Computed values

## CuS2O6F2 (P-1)
r²SCAN+rVV10 results
phonon cutoff frequency: 1369 1/cm
highest zone-center longitudinal optical phonon frequency: 1369 1/cm
phonon band center: 493 1/cm
Debye temperature Θ_D based on the mean phonon frequency ⟨ω⟩: 947 K
width of the widest forbidden frequency range between phonon bands: 202 1/cm
phonon zero-point energy E_ZP: 91.8 meV per atom